Computed values

Within r2SCAN, a statistically disordered mixed crystal of Hf₀.₂₅Sc₀.₇₅Al₃ (Pm3̄m, #221) is found to have an alloy formation energy relative to the end members of -5.3 meV per atom, a solid-solution interaction parameter W of -0.112 eV per shared site, a mass per unit volume of 3.90 g cm⁻³ and a (V − V_Vegard)/V_Vegard of -0.2 %. Hf₄AlSi (I422, #97) was studied in r2SCAN, where its imaginary part of the interband dielectric function at 3 eV equals 16 and its imaginary part of the interband dielectric function at 5 eV equals 7.2. HgCdTeSe (R3m, #160) was studied in r²SCAN+rVV10, where its mean atomic volume equals 32 A^3/atom. Ag₂MnAlSe₄ (I4̄, #82) was studied in r²SCAN+rVV10, where its density of electronic states at ε_F equals 0.41 per eV per atom. Li₂Sr₆Cr₂ON₈ (P1̄, #2) was studied in HSE06, where its theoretical E_gap equals 2.8 eV. Ta2Ni2GeSi (Pmc21) was studied in r2SCAN, where its elastic shear modulus equals 95.7 GPa, its Young's modulus E equals 252 GPa, its transverse contraction ratio equals 0.32, its mass per unit volume equals 11.8 g cm⁻³, its K equals 227 GPa and its A^U equals 0.40. Within r2SCAN, Ag2S (P4/nmm) is found to have an Ag–S nearest-neighbor distance of 2.44 Å. Within r2SCAN, Zn₂InAsO₆ (C2/c, #15) is found to have an elastic stiffness C44 of 91.6 GPa, an elastic stiffness C55 of 54.3 GPa, an elastic stiffness C66 of 25.0 GPa, an elastic stiffness C15 of -2.0 GPa, an elastic stiffness C25 of 15.6 GPa and an elastic stiffness C35 of -26.6 GPa. Within TASK, K₄Pt₂Te₃Se (Cm, #8) (ε_biax = -0.8% in the (100) plane) is found to have a theoretical E_gap of 1.5 eV. Mg₂HgGe (Fm3̄m, #225) was studied in r2SCAN, where its lattice parameter a equals 6.822 Å, its mass per unit volume equals 6.733 g cm⁻³ and its mean NN distance equals 2.954 Å. Zr2CrB6 (P6/mmm) was studied in r2SCAN, where its imaginary part of the interband dielectric function at 0.5 eV equals 62, its imaginary part of the interband dielectric function at 0.75 eV equals 43, its imaginary part of the interband dielectric function at 1 eV equals 34, its imaginary part of the interband dielectric function at 1.25 eV equals 24, its imaginary part of the interband dielectric function at 1.5 eV equals 19 and its imaginary part of the interband dielectric function at 2 eV equals 16. A substitutional Sn impurity at the Ga site in corundum-type gallium sesquioxide was studied in r²SCAN with HSE06 band edges (remark: further charges may be stable), where its (+1/0) thermodynamic transition level above the valence band edge equals 4.60 eV and its (+1/0) thermodynamic transition level below the conduction band edge equals 0.02 eV. In experiments on Ga2O3 (β, C2/m), the defect level below the conduction band is 10 meV (for Sn, donor, activation energy). W₆Co₅Al₂ (C2/m, #12) was studied in r2SCAN, where its mean atomic volume equals 13 A^3/atom. Ti₂OsO₆ (Pmn2₁, #31) was studied in r²SCAN+U, where its maximum on-site magnetic moment equals 0.80 Bohr magnetons, its saturation magnetic polarisation J_s equals 0.00 T and its energy gain of the FM state over the most stable alternative spin configuration equals -32 meV per magnetic atom. CaRhP (P6₃/mmc, #194) was studied in LDA, where its formation energy equals -1.0 eV per atom. Within r2SCAN, Na₂ZnGeO₄ (Pmn2₁, #31) is found to have a net magnetic moment μ of 0.0 μ_B/atom.